Calculated properties

La₅Se₄Sn (space group I4/m, #87) by r2SCAN+rVV10 -> unit-cell volume 592.8 Å³, number of formula units Z 2, volume per atom 29.64 Å³